Calculated properties

- orthorhombic InAlPSb (space group Pmm2): PBE unit cell volume 111.8 Å³, number of atoms in the cell 4, volume per atom 27.96 Å³
- tetragonal CaCuTeF (space group P4/nmm): r2SCAN+rVV10 unit cell volume (8 atoms) 148.0 Å³
- triclinic Fe2As2TeSe (space group P-1): PBEsol unit cell volume 198.3 Å³, number of atoms in the cell 12, volume per atom 16.52 Å³
- tetragonal ZrTiPd2Si2 (space group P-4m2): HSE06 unit cell volume 105.0 Å³, number of formula units Z 1
- Li3NbO4 (space group I4/mmm): PBEsol unit cell volume (16 atoms) 141.6 Å³
- trigonal Y2Sc3Ni3 (space group P-3m1): r2SCAN unit cell volume (8 atoms) 162.6 Å³, volume per atom 20.33 Å³
- Rb2K2CdBi2 (space group R-3m): r2SCAN unit cell volume (hexagonal axes, Z = 3) 1037 Å³, volume per atom 49.40 Å³
- Ca2Fe2O5 (space group Pnma): optB88-vdW unit cell volume 445.3 Å³, number of atoms in the cell 36